{"formula": "Na3SF", "sg": "Pnma", "xc": "r²SCAN", "energy above hull [meV/atom]": 38, "cohesive energy [eV/atom]": 3.32, "density [g/cm³]": 2.30}
{"formula": "monoclinic Ba2CaPbSe4", "sg": "P2/m", "xc": "r²SCAN+rVV10", "energy above hull [meV/atom]": 33, "cohesive energy [eV/atom]": 4.49, "density [g/cm³]": 5.50, "formation energy with spin-orbit coupling [eV/atom]": -1.886}
{"formula": "monoclinic Sr2PdZrO6", "sg": "P21/c", "xc": "r²SCAN", "energy above hull [meV/atom]": 0.0, "cohesive energy [eV/atom]": 5.67, "density [g/cm³]": 6.02}
{"formula": "monoclinic C8H5CrNO3", "sg": "P21/c", "xc": "r²SCAN+rVV10", "energy above hull [meV/atom]": 422, "cohesive energy [eV/atom]": 5.29, "density [g/cm³]": 1.84}
{"formula": "monoclinic KTlAgBr6", "sg": "C2", "xc": "r²SCAN+rVV10", "energy above hull [meV/atom]": 45, "cohesive energy [eV/atom]": 2.48, "density [g/cm³]": 4.61, "formation energy with spin-orbit coupling [eV/atom]": -0.765}
{"formula": "monoclinic ZnGa2Te2S2", "sg": "C2", "xc": "r²SCAN+rVV10", "energy above hull [meV/atom]": 50, "cohesive energy [eV/atom]": 3.32, "density [g/cm³]": 4.89, "formation energy with spin-orbit coupling [eV/atom]": -0.616}
{"formula": "orthorhombic U(PO4)Cl", "sg": "Cmcm", "xc": "r²SCAN+U", "energy above hull [meV/atom]": 0.0, "density [g/cm³]": 5.62}
{"formula": "tetragonal FrLiMnS2", "sg": "I-4m2", "xc": "r²SCAN+rVV10", "energy above hull [meV/atom]": 0.0, "density [g/cm³]": 4.80, "formation energy with spin-orbit coupling [eV/atom]": -1.404}